{"compound": "Ir2S3", "space_group": "Pbcn", "method": "DFT (PBEsol)", "unit-cell volume (Z = 4) [Å³]": 309.0, "volume per atom [Å³]": 15.45}
{"compound": "AgZn", "space_group": "R-3m", "method": "MACE-MPA-0 (machine-learned potential)", "unit-cell volume (hexagonal axes) [Å³]": 98.56, "number of formula units Z": 3, "volume per atom [Å³]": 16.43}
{"compound": "Ba2PdI4", "space_group": "P4/mmm", "method": "r2SCAN+rVV10", "unit-cell volume [Å³]": 276.3, "number of atoms in the cell": 7, "volume per atom [Å³]": 39.47}
{"compound": "YScAg2", "space_group": "P4/mmm", "method": "DFT (PBEsol)", "unit-cell volume [Å³]": 84.79, "number of formula units Z": 1, "volume per atom [Å³]": 21.20}
{"compound": "YCd3", "space_group": "Fm-3m", "method": "SevenNet-0 (machine-learned potential)", "unit-cell volume [Å³]": 373.4, "number of formula units Z": 4}
{"compound": "La2CoMnO6", "space_group": "R-3", "method": "r2SCAN+U", "unit-cell volume (hexagonal axes, 30 atoms) [Å³]": 354.0}
{"compound": "Y2HfInN", "space_group": "P4/mmm", "method": "DFT (r2SCAN)", "unit-cell volume (Z = 1) [Å³]": 103.5, "volume per atom [Å³]": 20.70}
{"compound": "Ta5NbN6", "space_group": "R3", "method": "DFT (PBE)", "unit-cell volume (hexagonal axes, Z = 3) [Å³]": 474.0}
{"compound": "LiLaV2O7", "space_group": "I-4m2", "method": "DFT (PBEsol)", "unit-cell volume [Å³]": 256.6, "number of atoms in the cell": 22}
{"compound": "Sr2TaN3", "space_group": "C2/c", "method": "DFT (r2SCAN)", "unit-cell volume [Å³]": 853.4, "number of atoms in the cell": 48}
{"compound": "ScGa2AlO6", "space_group": "R3", "method": "WC", "unit-cell volume (hexagonal axes) [Å³]": 298.6, "number of atoms in the cell": 30, "volume per atom [Å³]": 9.953}
{"compound": "YCuIn5", "space_group": "P4/mmm", "method": "DFT (r2SCAN)", "unit-cell volume (Z = 1) [Å³]": 161.9}
{"compound": "YScAlN3", "space_group": "P2/c", "method": "DFT (PBEsol)", "unit-cell volume [Å³]": 271.7, "number of atoms in the cell": 24}
{"compound": "HfZrH4", "space_group": "C2/m", "method": "PET-MAD-S 1.6 (machine-learned potential)", "remark": "doubtful: it relaxed to a cell whose proportions differ from the given one's by over 8%", "unit-cell volume [Å³]": 107.9, "number of formula units Z": 2}
{"compound": "CsLiAg2Br4", "space_group": "I222", "method": "DFT (PBEsol)", "unit-cell volume [Å³]": 496.3, "number of atoms in the cell": 16}
{"compound": "NbVGe2Sb2", "space_group": "P4mm", "method": "DFT (r2SCAN)", "unit-cell volume [Å³]": 109.2, "number of atoms in the cell": 6}
{"compound": "RbHSO3", "space_group": "P-1", "method": "DFT (PBEsol)", "unit-cell volume (Z = 2) [Å³]": 178.5}
{"compound": "K2TlNbO4", "space_group": "Fmm2", "method": "DFT (r2SCAN)", "unit-cell volume (Z = 4) [Å³]": 688.3, "volume per atom [Å³]": 21.51}
{"compound": "Ge3Si", "space_group": "P3m1", "method": "GFN1-xTB (tight binding)", "unit-cell volume (8 atoms) [Å³]": 189.6, "volume per atom [Å³]": 23.70}
{"compound": "Ti4Rh5Ni", "space_group": "P4/mmm", "method": "DFT (r2SCAN)", "unit-cell volume [Å³]": 142.5, "number of atoms in the cell": 10}
{"compound": "Sc4Co7Si6", "space_group": "Im-3m", "method": "DFT (r2SCAN)", "unit-cell volume [Å³]": 448.1, "number of atoms in the cell": 34, "volume per atom [Å³]": 13.18}
{"compound": "NaLiMn4S8", "space_group": "F-43m", "method": "PET-OMat-S (machine-learned potential)", "unit-cell volume [Å³]": 1043, "number of atoms in the cell": 56, "volume per atom [Å³]": 18.63}
{"compound": "TiNbPd2", "space_group": "P4/mmm", "method": "hybrid DFT (HSE06)", "unit-cell volume (4 atoms) [Å³]": 62.30}
{"compound": "Gd2IrO5", "space_group": "P21", "method": "DFT (r2SCAN)", "unit-cell volume [Å³]": 404.8, "number of atoms in the cell": 32}